DFT results

Formula	Symmetry	System	Theory	Remark	Result	experimental value
CmAt3	R-3, no. 148	-	r2SCAN+rVV10	-	⟨q_Bader⟩(Cm) 1.69 e; average Bader charge of At -0.56 e	-
FeMoSb	F-43m, no. 216	-	r²SCAN	-	ε″ (interband, 3 eV) 23; ε″ (interband, 5 eV) 11	-
RuMoTaTi	P4mm, no. 99	-	PBEsol	-	lowest zone-centre optic mode frequency (negative when imaginary) 120.1 cm^-1; phonon resistivity ρ_ph perpendicular to c at T = 300 K 11.14 μΩ-cm; e-ph resistivity at 300 K (I ∥ c) 15.38 μΩ-cm; electron-phonon coupling constant λ 0.414; mean free path l_e of conduction electrons at 300 K 8.340 nm	-
La2NbAsO8	I-4m2	+2% biaxial strain in the (100) plane, other dimensions held	PBEsol	-	lowest zone-centre optic mode frequency (negative when imaginary) 96.25 cm^-1; average high-frequency dielectric constant 3.833; direction-averaged n(0) 1.958	-
In3GaSe3S	Cm	at 6 GPa	PET-MAD-S 1.6+D3(BJ) (machine-learned potential)	-	lowest zone-centre optic mode frequency (negative when imaginary) 42.84 cm^-1	-
Sn4SbTe2S	P2/m, no. 10	-	r2SCAN+rVV10	-	closest Sn–S contact distance 2.95 Å; closest Sn–Sb contact distance 3.01 Å; closest Sn–Te contact distance 3.11 Å	-
RbTaTeO6	P-31c	-	r²SCAN	-	number of electrons in occupied 4p states per Rb atom 6.0; occupied Rb 4p band center relative to the valence band maximum -7.47 eV; number of electrons in occupied 5d states per Ta atom 2.3; occupied Ta 5d band center relative to the valence band maximum -3.16 eV; number of electrons in occupied 5s states per Te atom 0.7; occupied Te 5s band center relative to the valence band maximum -8.76 eV	-
CdI2-type TiCl2	P-3m1, no. 164	-	SCAN	-	a 3.619 Å; c 6.069 Å	a = 3.561, c = 5.875 Å
YSc3O6	Ia-3	interstitial Sc	r2SCAN with HSE06 band edges	further charges may be stable	ε(+2/+3) − E_v 4.08 eV; E_c − ε(+2/+3) 1.33 eV; ε(+1/+2) − E_v 4.28 eV; E_c − ε(+1/+2) 1.13 eV	-
Bi12Ru4Sr	Im-3, no. 204	-	r2SCAN+rVV10	-	bare plasma frequency ω_pl 2.10 eV; RMS Fermi velocity 2.42 ×10⁵ m/s; interconnect figure of merit ρλ 31.4 ×10⁻¹⁶ Ω m²	-
Ca6Te5	C2/m, no. 12	600 K	r2SCAN+rVV10	-	frequency at which the normalised accumulated lattice thermal conductivity for 100 nm crystallites reaches 50% 51 cm^-1; frequency at which the normalised accumulated lattice thermal conductivity for 100 nm crystallites reaches 90% 90 cm^-1	-
AlGaBaSe4	P4/nbm, no. 125	-	PBEsol	-	hole effective mass m_h* harmonically averaged over directions 0.584 m0; Hill shear modulus 16.66 GPa; polycrystalline Young's modulus (Hill) 42.24 GPa; elastic stiffness coefficient c11 49.83 GPa; elastic stiffness coefficient c12 16.94 GPa; elastic stiffness coefficient c13 16.45 GPa	-